First-principles data

With r2SCAN, we obtain for La2CoGa10 (space group I4/mmm) an interband imaginary permittivity ε″ at 3 eV of 21 and an interband imaginary permittivity ε″ at 5 eV of 9.1.

Calculations on a S<sub>Ge</sub> center in B20 GeRu (space group P2<sub>1</sub>3) (1 of 16 replaced) with r2SCAN yield a M<sub>tot</sub> per cell of 2 Bohr magnetons and a largest on-site spin moment of 0.201 Bohr magnetons.

Calculations on cubic C<sub>4</sub>Ta<sub>3</sub>Ti (space group Pm-3m) with r2SCAN yield an electronic density of states near the Fermi level (within about 0.2 eV) of 0.290 states/eV per atom.

Calculations on cubic BaO<sub>12</sub>Pu<sub>3</sub>Rb<sub>4</sub> (space group Im-3m) with r2SCAN yield a saturation magnetisation μ_0M_s of 0.20 T.

Calculations on orthorhombic ClMn<sub>2</sub>O<sub>4</sub>P (space group Pna2<sub>1</sub>) with r²SCAN+U yield a hole effective mass along the b axis of 16 m_e, a hole effective mass along a of 27 m_e and a c-axis hole effective mass of 28 m_e.

With r2SCAN, we obtain for TiMnH (space group P4/nmm) an E<sub>form</sub> of -0.30 eV/atom.

With PBEsol, we obtain for hexagonal C<sub>3</sub>Nb<sub>4</sub>Sn (space group P6<sub>3</sub>/mmc) an E<sub>form</sub> of -0.61 eV/atom.

With r2SCAN, we obtain for triclinic CuH<sub>3</sub>Na (space group P-1) a Cu 3d orbital occupancy per atom of 9.8, a VBM-referenced center of mass of the occupied Cu 3d partial DOS of -2.39 eV, a H 1s orbital occupancy per atom of 1.3 and a VBM-referenced center of mass of the occupied H 1s partial DOS of -5.40 eV.

Calculations on the rhombohedral LiPb (11-20)/cubic La<sub>2</sub>Zr<sub>2</sub>O<sub>7</sub> (110) interface with r²SCAN+rVV10 yield a d<sub>min</sub> (film–substrate) of 1.81 Å and an interface dipole Δ of 1.05 eV.

Calculations on Cd6BeCoCr16S32 (space group R3m) with r2SCAN yield a D<sub>calc</sub> of 4.11 g cm⁻³, a ΔE vs. competing phases of 8 meV/atom and an energy of cohesion of 3.96 eV/atom.

Calculations on the (112) face of monoclinic Ca<sub>2</sub>O<sub>6</sub>SmTa (space group P2<sub>1</sub>) with r2SCAN yield a surface energy per unit area of 1.32 J m-2.

With r2SCAN, we obtain for tetragonal Al<sub>4</sub>IrLa<sub>2</sub>Pt<sub>3</sub> (space group P-4m2) a superconducting transition temperature for μ* = 0.10 of 3.7 K and a superconducting transition temperature for μ* = 0.16 of 1.8 K.